DFT results

* Cu3Si2 (space group R-3m): DFT (r2SCAN) intraband plasma frequency 6.95 eV, rms band velocity at the Fermi level 9.44 ×10⁵ m/s, ρ0 × λ 10.3 ×10⁻¹⁶ Ω m², smallest principal plasma frequency 4.99 eV, maximum Drude plasma frequency 7.75 eV, electrical resistivity times electron mean free path (ρ·λ) for transport along the best axis 8.67 ×10⁻¹⁶ Ω m²